First-principles data

r2SCAN meta-GGA predicts that PrMnSi2 (Cmcm) has a largest sphere-integrated spin magnetic moment (4f moments omitted) of 3.31 Bohr magnetons.
r2SCAN meta-GGA gives HoCoSn (Pnma) a largest sphere-integrated spin magnetic moment (4f moments omitted) of 1.59 Bohr magnetons, an average spin splitting in the highest 1 eV of occupied states of 0.044 eV, an average spin splitting in the lowest 1 eV of unoccupied states of 0.063 eV and an energy by which the best altermagnetic configuration is favored over the best non-altermagnetic one of 11 meV per magnetic atom.
r2SCAN+U predicts that BaDy2CoO5 (Immm) has a largest sphere-integrated spin magnetic moment (4f moments omitted) of 2.44 Bohr magnetons.